| crystal | symmetry | functional | result |
|---|---|---|---|
| Pd3Ru | Pm-3m | DFT (PBEsol) | cell volume V 57.08 Å³; number of atoms in the cell 4 |
| MgSn3N | Pm-3m | TPSS | cell volume V 109.8 Å³; number of formula units Z 1 |
| NbO2 | I41/amd | HSE06 hybrid DFT | cell volume V (12 atoms) 139.7 Å³; volume per atom 11.64 Å³ |
| La2B4O8BrCl | P1 | MACE-MPA-0 (machine-learned potential) | cell volume V (16 atoms) 228.6 Å³ |